DFT results

* Sr$_4$SnN$_4$ (P-1): r2SCAN meta-GGA magnetic moment 0.00 μB/formula unit
* RbBaInAs$_2$ (C2/m): HSE06 hybrid DFT magnetic moment 0.00 μB/formula unit
* Rb$_2$BaAcF$_8$ (I-4m2): r2SCAN meta-GGA magnetic moment 1.00 μB/formula unit
* Gd$_2$HfO$_5$ (Cmcm): PBE+U magnetic moment 0.00 μB/formula unit